Calculated properties

Al2As5B2In (P1), P1 order with 63% unlike pairs by MN15 (remark: doubtful: it includes the strain energy of another functional's geometry) => energy difference ΔE with respect to the Cm arrangement having 37% dissimilar-atom pairs -20.11 meV atom⁻¹